First-principles data

* La2NiRh4Sb3 (P-4m2): r2SCAN distance to the convex hull 12 meV per atom, cohesive energy 5.00 eV atom⁻¹, electronic DOS g(E_F) 0.66 per eV per atom, bare Sommerfeld coefficient 15.5 mJ/(mol K²), crystal density 8.97 g/cc, heat of formation with spin-orbit effects included -0.807 eV atom⁻¹
* C24H20BCs (cesium tetraphenylborate) (I-42m, No. 121): r2SCAN+rVV10 S_vib(50 K) 64 J/(mol K), S_vib(100 K) 152 J/(mol K), S_vib(200 K) 299 J/(mol K), S_vib(298 K) 428 J/(mol K), S_vib(600 K) 800 J/(mol K), S_vib(1000 K) 1205 J/(mol K)
* Ni7Sn intermetallic (Fm-3m, No. 225): r2SCAN distance to the convex hull 73 meV per atom, cohesive energy 4.47 eV atom⁻¹, electronic DOS g(E_F) 0.80 per eV per atom, bare Sommerfeld coefficient 15.12 mJ/(mol K²), crystal density 9.44 g/cc, heat of formation with spin-orbit effects included 0.006 eV atom⁻¹
* strontium gold gallium germanide (Sr2Au3GaGe4) (P-4m2, No. 115): r2SCAN distance to the convex hull 27 meV per atom, cohesive energy 3.72 eV atom⁻¹, electronic DOS g(E_F) 0.25 per eV per atom, bare Sommerfeld coefficient 5.8 mJ/(mol K²), crystal density 8.73 g/cc, heat of formation with spin-orbit effects included -0.512 eV atom⁻¹
* Y5Sb2P (Pnma, No. 62): r2SCAN+rVV10 distance to the convex hull 0.0 meV per atom, cohesive energy 5.09 eV atom⁻¹, electronic DOS g(E_F) 0.52 per eV per atom, bare Sommerfeld coefficient 9.92 mJ/(mol K²), crystal density 5.71 g/cc, heat of formation with spin-orbit effects included -1.233 eV atom⁻¹
* C4H6FN3Zn (I-42d, No. 122): r2SCAN+rVV10 S_vib(50 K) 16 J/(mol K), S_vib(100 K) 51 J/(mol K), S_vib(200 K) 117 J/(mol K), S_vib(298 K) 174 J/(mol K), S_vib(600 K) 312 J/(mol K), S_vib(1000 K) 450 J/(mol K)
* sodium actinium protactinium selenide (Na2AcPaSe4) (P2/m, No. 10): r2SCAN+rVV10 distance to the convex hull 55 meV per atom, cohesive energy 4.68 eV atom⁻¹, electronic DOS g(E_F) 0.28 per eV per atom, bare Sommerfeld coefficient 5.28 mJ/(mol K²), crystal density 6.08 g/cc, heat of formation with spin-orbit effects included -1.704 eV atom⁻¹
* Mg7Sn5 intermetallic (C2/m, No. 12): r2SCAN distance to the convex hull 134 meV per atom, cohesive energy 2.45 eV atom⁻¹, electronic DOS g(E_F) 0.28 per eV per atom, bare Sommerfeld coefficient 7.8 mJ/(mol K²), crystal density 4.08 g/cc, heat of formation with spin-orbit effects included -0.095 eV atom⁻¹